{"compound": "Ba2ZrO3F2", "space_group": "P4/nmm", "method": "r2SCAN", "total moment μ_tot [μB per formula unit]": 0.00}
{"compound": "CaMg30VO32", "space_group": "P4/mmm", "method": "r²SCAN+U", "total magnetic moment [μB per formula unit]": 3.00}
{"compound": "AgPdV2F11", "space_group": "P-1", "method": "PBE+U", "remark": "another spin order may be lower", "total spin moment [μB/formula unit]": 4.00}
{"compound": "MgZrCo4", "space_group": "F-43m", "method": "r2SCAN", "total magnetic moment [μB per formula unit]": 5.27}
{"compound": "Pb16Ti15RuO48", "space_group": "I4/mmm", "method": "r²SCANh", "remark": "the magnetic order is undecided", "magnetic moment [μB per formula unit]": 2.00}
{"compound": "Na2Sm2Ti3O10", "space_group": "I4/mmm", "method": "HSE06", "remark": "4f moments left out", "total magnetic moment [μB per formula unit]": 0.00}
{"compound": "Bi2(SO3)3", "space_group": "P21/c", "method": "HSE06", "magnetic moment [μB per formula unit]": 0.00}
{"compound": "Fe2N3", "space_group": "P-3m1", "method": "r2SCAN", "remark": "another spin order may be lower", "magnetic moment [μB/formula unit]": 5.01}
{"compound": "Sc3P2", "space_group": "Pnma", "method": "r2SCAN", "total magnetic moment [μB per formula unit]": 0.00}
{"compound": "B20 manganese monosilicide", "method": "MS2", "net magnetic moment [μB per formula unit]": 1.0}
{"compound": "Zn35VO36", "space_group": "P3m1", "method": "r2SCAN", "remark": "the magnetic order is undecided", "total spin moment per formula unit [μB]": 2.02}
{"compound": "SrBiO2Cl", "space_group": "I4mm", "method": "r²SCAN+rVV10", "net magnetic moment [μB/formula unit]": 0.00}
{"compound": "LiCoF4", "space_group": "I41/amd", "method": "PBE+U", "remark": "another spin order may be lower", "magnetic moment [μB per formula unit]": 4.00}
{"compound": "FePS", "space_group": "P213", "method": "PBE", "magnetic moment per formula unit [μB]": 1.00}
{"compound": "Fe2Co13", "space_group": "P-1", "method": "r2SCAN", "magnetic moment [μB per formula unit]": 29.26}
{"compound": "YBi(PO4)2", "space_group": "I-4m2", "method": "HSE06", "magnetic moment [μB/formula unit]": 0.00}
{"compound": "Rb3Al2H3F6", "space_group": "P63/m", "method": "r²SCAN+rVV10", "total magnetic moment [μB per formula unit]": 0.00}
{"compound": "MnFe4", "space_group": "I4/mmm", "method": "LDA (VWN)", "remark": "doubtful; another spin order may be lower", "net moment [μB/formula unit]": 6.57}
{"compound": "gallium monochloride", "space_group": "Cmcm", "method": "r²SCAN+rVV10", "net magnetic moment [μB/formula unit]": 0.00}
{"compound": "Ni4PtGaAs", "space_group": "P4/mmm", "method": "PBEsol", "total spin moment [μB/formula unit]": 0.00}
{"compound": "K2HgZn2GeTe6", "space_group": "C2/c", "method": "r²SCAN+rVV10", "magnetic moment per formula unit [μB]": 0.00}
{"compound": "Cs2GeSe3", "space_group": "C2/m", "method": "r²SCAN+rVV10", "total spin moment [μB/formula unit]": 0.00}
{"compound": "YRh2Si", "space_group": "P63/mmc", "method": "r2SCAN", "net magnetic moment [μB/formula unit]": 0.00}
{"compound": "MnFeSb", "space_group": "P-62m", "method": "LDA", "remark": "another spin order may be lower", "net moment [μB/formula unit]": 4.77}
{"compound": "titanium monoselenide", "space_group": "P63/mmc", "method": "LDA", "total magnetic moment per formula unit [μB]": 0.00}
{"compound": "TiMnGaC", "space_group": "P63mc", "method": "HSE06", "remark": "another spin order may be lower", "net moment [μB/formula unit]": 2.53}
{"compound": "barium nitridoborate", "space_group": "Pnna", "method": "r2SCAN", "total moment μ_tot [μB per formula unit]": 0.00}
{"compound": "Ba2SrMn2O8", "space_group": "R-3m", "method": "HSE06", "remark": "another spin order may be lower", "total moment μ_tot [μB per formula unit]": 4.00}
{"compound": "MgZnTe2", "space_group": "Pmn21", "method": "r²SCAN+rVV10", "net moment [μB/formula unit]": 0.00}
{"compound": "RuInO4", "space_group": "P2/c", "method": "optB88-vdW", "remark": "not the ground state", "magnetic moment [μB/formula unit]": 1.50}
{"compound": "Sr7Nb6O21", "space_group": "R-3", "method": "r2SCAN", "total magnetic moment [μB/formula unit]": 0.00}
{"compound": "Ti2AsF", "space_group": "Pc", "method": "r²SCAN+rVV10", "remark": "the magnetic order is undecided", "net moment [μB/formula unit]": 0.38}